Computed values

According to r²SCAN, BiAl2P (#122) (carriers: holes, per-atom: 0.05) has a r2SCAN superconducting transition temperature at a doping of 0.05 holes per atom of 3.4 K, an anisotropic Tc at a doping of 0.05 holes per atom (r2SCAN) of 3.4 K, a λ (r2SCAN, 0.05 holes/atom) of 0.61 and an Allen–Dynes log-average phonon frequency (0.05 holes/atom, r2SCAN) of 14.9 meV.